DFT results

magnesium mercury oxide (Mg2HgO3) (space group P-1, No. 2)
functional: r2SCAN+rVV10
conventional cell volume (Z = 6): 444.6 Å³

NpNi2Si2 (space group I4/mmm)
functional: r2SCAN
remark: doubtful: the cell isn't fully relaxed
unit cell volume (10 atoms): 149.0 Å³

HgSn3SeTe3 (space group Amm2, No. 38)
functional: PET-MAD-S 1.6 (machine-learned potential)
volume of the conventional unit cell (16 atoms): 512.4 Å³

Pb3S2Se (space group I4/mmm, No. 139)
functional: LAK
volume of the conventional unit cell: 353.6 Å³
number of atoms in the cell: 12
volume per atom: 29.47 Å³

lithium gold tantalum oxide (LiAuTa2O6) (space group R3, No. 146)
functional: SevenNet-0+D3(BJ) (machine-learned potential)
cell volume (hexagonal axes): 351.1 Å³
number of atoms in the cell: 30

strontium gold carbide (Sr2AuC) (space group Cmcm, No. 63)
functional: PBEsol
unit cell volume (16 atoms): 388.9 Å³
volume per atom: 24.30 Å³

AlAg2BTe2Se2 (space group C2, No. 5)
functional: r2SCAN
unit cell volume: 393.5 Å³
number of atoms in the cell: 16

wurtzite AlN (space group P63mc)
functional: MACE-MPA-0 (machine-learned potential)
unit cell volume: 42.71 Å³
number of formula units Z: 2
volume per atom: 10.68 Å³

HfGeSi4N8 (space group I-4)
functional: PBEsol
volume of the conventional unit cell (Z = 2): 299.7 Å³

magnesium titanium hydride (MgTiH4) (space group R-3m, No. 166)
functional: r2SCAN
unit cell volume (hexagonal axes, 18 atoms): 138.1 Å³

Au2SrBaS2F2 (space group P4mm, No. 99)
functional: PBEsol
unit cell volume: 153.8 Å³
number of formula units Z: 1
volume per atom: 19.22 Å³

Rh-Ag-In-Sn compound Rh4AgIn24Sn4 (space group P4/m, No. 83)
functional: r2SCAN
cell volume V (Z = 1): 792.0 Å³